Within r2SCAN, AlPt9Hf2 (#123) is found to have a product of resistivity and electron mean free path along the least favourable axis of 34.6 ×10⁻¹⁶ Ω m².
Ga2Rh5Y3 (#127) was studied in r2SCAN, where its product of resistivity and electron mean free path along the least favourable axis equals 25.4 ×10⁻¹⁶ Ω m².
Within r2SCAN, Zn9Ni2La (#141) is found to have a product of resistivity and electron mean free path along the least favourable axis of 18.7 ×10⁻¹⁶ Ω m².
Within r2SCAN, Ag5SF5 (C2/m) is found to have a product of resistivity and electron mean free path along the least favourable axis of 118 ×10⁻¹⁶ Ω m².
TaSe3 (#11) was studied in r²SCAN+rVV10, where its product of resistivity and electron mean free path along the least favourable axis equals 514 ×10⁻¹⁶ Ω m².
Al3IrZr2 (#166) was studied in r2SCAN, where its product of resistivity and electron mean free path along the least favourable axis equals 17.3 ×10⁻¹⁶ Ω m².
Within r2SCAN, GaAuLa (#44) is found to have a product of resistivity and electron mean free path along the least favourable axis of 31.0 ×10⁻¹⁶ Ω m².